Calculated properties

Cr$_{12}$Ga$_{2}$Sn (space group I4/m)
functional: DFT-r2SCAN
unit cell volume (Z = 2): 365.9 Å³
volume per atom: 12.20 Å³

LuScIn$_{2}$N$_{4}$ (space group R$\bar{3}$m)
functional: DFT-PBEsol
volume of the unit cell (hexagonal axes): 297.0 Å³
number of atoms in the cell: 24